Computed values

Q: What does r2SCAN+U give for Yb2Co3O8 (space group C2)?
A: The mean Bader charge (Yb) is 2.18 e, the mean Bader charge (Co) is 1.57 e and the mean Bader charge (O) is -1.13 e.

Q: What does r²SCAN give for Ba4In2AlGaO10 (space group Imm2)?
A: The shear modulus (Hill average) is 56.80 GPa, the Young's modulus (Hill average) is 145.8 GPa, the highest zone-centre vibration of the computed cell is 812.4 cm⁻¹, the Poisson's ratio (Hill average) is 0.284, the longitudinal speed of sound in a polycrystal is 5.528 km/s and the transverse speed of sound in a polycrystal is 3.037 km/s.

Task: estimate the r2SCAN+rVV10 result for Cu6Sn5(001) covered by TaO2(110).
Answer: work of separation 1.05 J/m², shortest distance across 2.00 Å and contact potential 0.00566 eV

Task: estimate the MACE-MPA-0 (machine-learned potential) result for Ti3VNi4 (space group P4/mmm).
Answer: volume 13.3 Å³ per atom

Experimentally, SrP2O6 (phase not stated) has a formation enthalpy of -587.5 kcal/mol (derived from vapour pressure data, Knudsen effusion).
Q: What does GGA-PBEsol give for SrP2O6 (space group P-31m)?
A: The formation energy is -2.46 eV per atom.

Q: What does r2SCAN + SOC give for ordered InSe0.5S0.5 (space group R3m) (remark: The undoped crystal's own electrons and holes change the coefficient by 10 μV/K or more up to 10¹⁸ per cm³ at 300 K, up to 10¹⁹ at 600 K and up to 10²⁰ at 900 K, and the second set's often at heavier doping and lower temperature too. Those values, of which some even have their sign reversed, hang on the gap, and on giving electrons and holes the same relaxation time. r2SCAN usually makes a gap too narrow. HSE06 gives these bands a gap of 0.49 eV)?
A: The undoped conductivity over relaxation time (a, 300 K) is 0.013 ×10¹⁸ per Ω m s, the undoped conductivity over relaxation time (a, 600 K) is 0.52 ×10¹⁸ per Ω m s, the undoped conductivity over relaxation time (a, 900 K) is 2.4 ×10¹⁸ per Ω m s, the undoped conductivity over relaxation time (c, 300 K) is 0.034 ×10¹⁸ per Ω m s, the undoped conductivity over relaxation time (c, 600 K) is 1.2 ×10¹⁸ per Ω m s and the undoped conductivity over relaxation time (c, 900 K) is 4.9 ×10¹⁸ per Ω m s.

Task: estimate the a dielectric-dependent hybrid + SOC result for the LaInO3–SrSnO3 heterointerface grown on LaInO3(001) (remark: this method failed a lab check: barrier for electrons).
Answer: electron barrier from the first layer into the second -1.49 eV

Q: What does r²SCAN give for Ru3Ni7 (space group C2/m)?
A: The volume is 11.7 Å³ per atom.

Q: What does r2SCAN+rVV10 give for C9H11CdCl2NO6 (space group P-1)?
A: The distance to the next valence band is 0.00 eV.

Experiment gives La (Fm-3m) a bulk modulus of 24.8 GPa (fcc).
Q: What does r²SCAN give for fcc La (space group Fm-3m)?
A: The bulk modulus is 23 GPa.

Q: What does r²SCAN give for monazite-type CaSO4 (space group P21/c) (at 600 K)?
A: The cubic forces at classical thermal displacements percent of harmonic is 19, the four phonon percent of heat carrying phonons scattering is 30 and the tunnelling percent of conductivity is 53.

Task: estimate the GGA-PBEsol result for TiRuAl2 (space group F-43m) (+2.4% biaxial strain in the (001) plane).
Answer: lowest optical phonon at the zone centre (negative if imaginary) 177.4 cm⁻¹